Computed values

Formula & Symmetry & Theory & Result \\
\hline
CaCu$_{4}$Zn$_{2}$ & No. 139 & r2SCAN & fraction of incident solar radiation absorbed by a flat surface 26 %; plasmonic FOM (−Re ε/Im ε) at 800 nm 1.07; reflectance at 800 nm 79 %; visible light transmittance of a film 10 nm thick 36 %; ΔR between polarizations at 800 nm 10 points; intermediate principal plasma energy normalized to the largest 1 \\
NaAuSb & No. 216 & r2SCAN & fraction of incident solar radiation absorbed by a flat surface 44 %; plasmonic FOM (−Re ε/Im ε) at 633 nm 0.97; reflectance at 633 nm 57 %; visible light transmittance of a film 10 nm thick 70 %; ΔR between polarizations at 633 nm 0 points; intermediate principal plasma energy normalized to the largest 1 \\
LuTe$_{2}$ & No. 129 & r2SCAN+rVV10 & fraction of incident solar radiation absorbed by a flat surface 52 %; plasmonic FOM (−Re ε/Im ε) at 633 nm 0.00; reflectance at 633 nm 29 %; visible light transmittance of a film 10 nm thick 62 %; ΔR between polarizations at 633 nm 9 points \\
Nb$_{4}$Mo$_{11}$ & No. 87 & r2SCAN & fraction of incident solar radiation absorbed by a flat surface 33 %; plasmonic FOM (−Re ε/Im ε) at 633 nm 0.06; reflectance at 633 nm 59 %; visible light transmittance of a film 10 nm thick 15 %; ΔR between polarizations at 633 nm 1 points; intermediate principal plasma energy normalized to the largest 1 \\
BaCd2Sn2 & I4/mmm & r2SCAN & fraction of incident solar radiation absorbed by a flat surface 37 %; plasmonic FOM (−Re ε/Im ε) at 532 nm 0.17; reflectance at 532 nm 55 %; visible light transmittance of a film 10 nm thick 26 %; ΔR between polarizations at 532 nm 5 points \\
Sc$_{3}$Mg$_{5}$Cu$_{5}$Sn$_{8}$ & No. 160 & r2SCAN & fraction of incident solar radiation absorbed by a flat surface 45 %; plasmonic FOM (−Re ε/Im ε) at 555 nm 0.00; reflectance at 555 nm 49 %; visible light transmittance of a film 10 nm thick 26 %; ΔR between polarizations at 555 nm 7 points; intermediate principal plasma energy normalized to the largest 1 \\
Pb$_{2}$SbTe & No. 129 & r2SCAN & fraction of incident solar radiation absorbed by a flat surface 32 %; plasmonic FOM (−Re ε/Im ε) at 300 nm 1.98; reflectance at 300 nm 73 %; visible light transmittance of a film 10 nm thick 11 %; ΔR between polarizations at 300 nm 0 points \\
antiperovskite Ni$_{3}$InC & - & r2SCAN & fraction of incident solar radiation absorbed by a flat surface 52 %; plasmonic FOM (−Re ε/Im ε) at 633 nm 0.00; reflectance at 633 nm 45 %; visible light transmittance of a film 10 nm thick 39 %; ΔR between polarizations at 633 nm 0 points; ⟨ε$_{2}$^inter⟩ (λ = 800–2500 nm) 24.6 \\